According to B1WC, CsScMnI6 in No. 149 (+1.5% (0001) biaxial strain) has a net magnetic moment of 0.56 μB/atom.

At the r²SCAN level, Nb2CrFe3 in No. 194 (+2.4% [0001] uniaxial strain) (remark: doubtful) shows a net magnetic moment of 0.95 μB/atom.

At the r²SCAN level, Ta2CN in P-6m2 shows a net magnetic moment of 0.00 μB/atom.

At the r2SCAN+U+rVV10 level, KBaMnCl5 in No. 15 shows a net magnetic moment of 0.62 μB/atom.

According to HSE06, Al2CrN3 in C2/m (on the lattice of Sc2CrN3) has a net magnetic moment of 0.00 μB/atom.

At the HSE12s level, Sr2RuAlO6 in No. 225 (remark: not the ground state) shows a net magnetic moment of 0.30 μB/atom.

According to r2SCAN+U, Na6NiO4 in No. 9 has a net magnetic moment of 0.18 μB/atom.

At the r²SCAN level, SrIn in No. 43 shows a net magnetic moment of 0.00 μB/atom.

According to r²SCAN, BaPtO3 in No. 221 has a net magnetic moment of 0.00 μB/atom.

At the r2SCAN+U level, CsNaWF6 in No. 163 shows a net magnetic moment of 0.22 μB/atom.

According to r2SCAN+D3(BJ), VMo3Se7Te in No. 156 has a net magnetic moment of 0.08 μB/atom.

According to r2SCAN+U, Cs2KVOF5 in No. 107 has a net magnetic moment of 0.10 μB/atom.

At the PBEsol level, Sr2MnO3 in C2/c (+2% biaxial strain in the (001) plane, other dimensions held) (remark: not the ground state) shows a net magnetic moment of 0.83 μB/atom.

According to r²SCAN, TiMnFe2Ir2Al2 in No. 115 (ordered P-4m2 structure with 67% unlike-atom pairs) (remark: doubtful: the cells may be in different spin or electronic states, so their differences needn't come from the stated change) has a net magnetic moment of 0.90 μB/atom.

According to r2SCAN+U+rVV10, Ra2CuO2Cl in R-3m has a net magnetic moment of 0.00 μB/atom.

According to r2SCAN+U+rVV10, Cu2TiF8 in No. 12 has a net magnetic moment of 0.00 μB/atom.

According to r2SCAN+rVV10, K2PuTiTe4 in No. 10 has a net magnetic moment of 0.75 μB/atom.

At the r²SCAN level, Rh2O3(II)-type Fe2O3 shows a net magnetic moment of 2.00 μB/atom. In experiments on Fe2O3 (maghemite (γ)), the saturation moment per atom is 0.5 μB.

At the r2SCAN+rVV10 level, PbMn2I6 in No. 12 shows a net magnetic moment of 1.11 μB/atom.

According to r2SCAN+U, Li4VF7 in No. 216 has a net magnetic moment of 0.17 μB/atom.

According to r2SCAN+rVV10, Cu2Sn2O5 in No. 1 has a net magnetic moment of 0.04 μB/atom.

At the LDA+SOC level, MnCu2Ga in No. 225 (starting from the I4/mmm structure) shows a net magnetic moment of 0.86 μB/atom.

At the PBEsol level, Ta4Mo3PtC2N4 in No. 187 shows a net magnetic moment of 0.00 μB/atom.

At the r²SCAN level, MgSi3C2N2 in Pmn21 shows a net magnetic moment of 0.00 μB/atom.